Calculated properties

With PBEsol, we obtain for Fe2BaP2O8 (R-3) a volume of the unit cell (hexagonal axes) of 472.8 Å³ and a number of atoms in the cell of 39.
Calculations on Pd2Pt2La4AsP3 (Imm2) with MACE-MPA-0 (machine-learned potential) yield a volume of the unit cell (24 atoms) of 521.8 Å³.
With vdW-DF2, we obtain for CuAg2SbSe4 (I-42m) a volume of the unit cell (Z = 2) of 470.4 Å³.
Calculations on Ca2AlTaO6 (Fm-3m) with SCAN+rVV10 yield a volume of the unit cell of 447.2 Å³ and a number of formula units Z of 4.
With LAK, we obtain for Sn2Ni5Au (I4/mmm) a volume of the unit cell of 227.7 Å³, a number of atoms in the cell of 16 and a volume per atom of 14.23 Å³.
Calculations on Tc4Ta5Sr4K5O27 (P4/mmm) with r²SCAN yield a volume of the unit cell of 570.6 Å³, a number of atoms in the cell of 45 and a volume per atom of 12.68 Å³.
Calculations on Cs2BaSrBi2 (P-4m2) with PET-OMAD-S (machine-learned potential) yield a volume of the unit cell of 305.0 Å³ and a number of formula units Z of 1.
With PBE+U, we obtain for AlCrNiO4 (Imma) a volume of the unit cell of 287.0 Å³ and a number of atoms in the cell of 28.
Calculations on Pb3BaO4 (I4mm) with r2SCAN+rVV10 (remark: doubtful: it relaxed to a cell whose proportions differ from the given one's by over 8%) yield a volume of the unit cell of 318.6 Å³ and a number of atoms in the cell of 16.
With PBE, we obtain for NaCl-type ThC a volume of the unit cell of 153.0 Å³ and a number of atoms in the cell of 8.
With r²SCAN, we obtain for HfCu2MgTe4 (I-42m) a volume of the unit cell of 478.1 Å³, a number of formula units Z of 2 and a volume per atom of 29.88 Å³.
With SevenNet-l3i5 (machine-learned potential), we obtain for SnGe3O8 (Immm) a volume of the unit cell of 251.2 Å³ and a number of formula units Z of 2.
With PBE+D3(BJ), we obtain for Zr3HfSe8 (P-3m1) a volume of the unit cell of 292.1 Å³ and a number of atoms in the cell of 12.
Calculations on LiPO2H2 (C2/m) with PBE+D3(BJ) yield a volume of the unit cell of 289.5 Å³, a number of atoms in the cell of 24 and a volume per atom of 12.06 Å³.
With r2SCAN+rVV10, we obtain for Ag3KCs2As2 (R-3m) a volume of the unit cell (hexagonal axes) of 750.2 Å³, a number of formula units Z of 3 and a volume per atom of 31.26 Å³.
With r2SCAN+D3(BJ), we obtain for Ga4Te2SeS (Pm) a volume of the unit cell of 214.5 Å³, a number of formula units Z of 1 and a volume per atom of 26.82 Å³.
Calculations on CoYSr2O5 (P-1) with r2SCAN+U yield a volume of the unit cell (54 atoms) of 710.1 Å³.
Calculations on Zn2PdMo (P4/mmm) with HSE06 yield a volume of the unit cell (Z = 1) of 57.76 Å³.
With r2SCAN+rVV10, we obtain for Rh3Lu (Pm-3m) a volume of the unit cell (Z = 1) of 61.96 Å³.
With HSE06, we obtain for TaPTe (C2/m) a volume of the unit cell (Z = 4) of 233.0 Å³.
With HSE06, we obtain for RhV3Ta2 (R-3m) a volume of the unit cell (hexagonal axes) of 266.8 Å³, a number of formula units Z of 3 and a volume per atom of 14.82 Å³.
With PBE, we obtain for Mg3CdF8 (P2/m) (remark: doubtful: the cell isn't fully relaxed) a volume of the unit cell of 153.0 Å³, a number of formula units Z of 1 and a volume per atom of 12.75 Å³.
Calculations on In3GaAs3Sb (Pm) with SOGGA11 yield a volume of the unit cell of 231.7 Å³, a number of formula units Z of 1 and a volume per atom of 28.96 Å³.
With r²SCAN, we obtain for ScMg8 (Cmcm) a volume of the unit cell of 814.0 Å³ and a number of atoms in the cell of 36.